Computed values

According to r2SCAN+U, Na2TiVO5 in Cmc21 has a conduction-band effective mass of 7.00 m0.
At the r2SCAN level, WCrK₂N₄ in P1 shows a conduction-band effective mass of 0.99 m0.
According to r2SCAN+D3(BJ), C₂₄H₂₀Si in P4̄2₁c ((110) biaxial strain, ε = -1%) (remark: doubtful: the cell isn't fully relaxed) has a conduction-band effective mass of 1.82 m0.
According to r2SCAN+rVV10, CeLa₂Cs₃S₆ in C2/m has a conduction-band effective mass of 0.63 m0.